First-principles data

[r2SCAN] W5N6 (P6_3/mcm), Si_{i} center: binding energy of an extra silicon atom to the host lattice = -3.65 eV, ΔV_rel(Si_i) = 7.5 Å3, total magnetic moment of the cell with one extra Si atom relative to the pristine cell = 0.00 μ_B